1. AuAgNa4As2 in C2/m, No. 12: r²SCAN shifted to the HSE06 gap direct absorption onset at α = 10 μm⁻¹ 1.46 eV, photovoltaic efficiency limit of a 0.5 μm film from direct optical transitions 27.0 %
2. GaTlCs2Cl6 in Fm-3m, No. 225: r²SCAN+rVV10 shifted to the HSE06 gap direct absorption onset at α = 10 μm⁻¹ 3.97 eV, 589 nm absorption coefficient due to k-conserving transitions 0.00 per μm, photovoltaic efficiency limit of a 0.5 μm film from direct optical transitions 0.0 %
3. C22H24N2NiO8 in P-1, No. 2: r²SCAN+rVV10 shifted to the HSE06 gap direct absorption onset at α = 10 μm⁻¹ 3.53 eV, 589 nm absorption coefficient due to k-conserving transitions 0.00 per μm, photovoltaic efficiency limit of a 0.5 μm film from direct optical transitions 2.8 %
4. strontium oxide in Pm-3m, No. 221: r²SCAN shifted to the HSE06 gap direct absorption onset at α = 10 μm⁻¹ 6.29 eV, 589 nm absorption coefficient due to k-conserving transitions 0.00 per μm, photovoltaic efficiency limit of a 0.5 μm film from direct optical transitions 0.0 %
5. barium ruthenate in P3m1, No. 156: r²SCAN shifted to the HSE06 gap direct absorption onset at α = 10 μm⁻¹ 1.75 eV, photovoltaic efficiency limit of a 0.5 μm film from direct optical transitions 22.3 %
6. C15H10Cl2O in P-1, No. 2: r²SCAN+rVV10 shifted to the HSE06 gap direct absorption onset at α = 10 μm⁻¹ 3.15 eV, 589 nm absorption coefficient due to k-conserving transitions 0.00 per μm, photovoltaic efficiency limit of a 0.5 μm film from direct optical transitions 4.3 %
7. CoZnRb2F6 in Fm-3m, No. 225: r²SCAN+U shifted to the HSE06 gap direct absorption onset at α = 10 μm⁻¹ 7.36 eV, 589 nm absorption coefficient due to k-conserving transitions 0.00 per μm, photovoltaic efficiency limit of a 0.5 μm film from direct optical transitions 0.0 %
8. cubic potassium magnesium chloride: r²SCAN shifted to the HSE06 gap direct absorption onset at α = 10 μm⁻¹ 7.41 eV, 589 nm absorption coefficient due to k-conserving transitions 0.00 per μm, photovoltaic efficiency limit of a 0.5 μm film from direct optical transitions 0.0 %
9. cubic perovskite sodium magnesium fluoride: r²SCAN shifted to the HSE06 gap direct absorption onset at α = 10 μm⁻¹ 9.20 eV, 589 nm absorption coefficient due to k-conserving transitions 0.00 per μm, photovoltaic efficiency limit of a 0.5 μm film from direct optical transitions 0.0 %
10. Gd2SrO4 in Fd-3m, No. 227: r²SCAN shifted to the HSE06 gap direct absorption onset at α = 10 μm⁻¹ 5.69 eV, 589 nm absorption coefficient due to k-conserving transitions 0.00 per μm, photovoltaic efficiency limit of a 0.5 μm film from direct optical transitions 0.0 %
11. K3SrP2O8 in C2/m, No. 12: r²SCAN shifted to the HSE06 gap direct absorption onset at α = 10 μm⁻¹ 1.93 eV
12. ZnBiCsTe3 in Cmcm, No. 63: r²SCAN+rVV10 shifted to the HSE06 gap direct absorption onset at α = 10 μm⁻¹ 1.73 eV, photovoltaic efficiency limit of a 0.5 μm film from direct optical transitions 23.2 %
13. CoNaK2H6 in Fm-3m, No. 225: r²SCAN shifted to the HSE06 gap direct absorption onset at α = 10 μm⁻¹ 5.87 eV, 589 nm absorption coefficient due to k-conserving transitions 0.00 per μm, photovoltaic efficiency limit of a 0.5 μm film from direct optical transitions 0.0 %
14. Nb3Cs4Si4O17 in C2/m, No. 12: r²SCAN shifted to the HSE06 gap direct absorption onset at α = 10 μm⁻¹ 1.07 eV, photovoltaic efficiency limit of a 0.5 μm film from direct optical transitions 17.9 %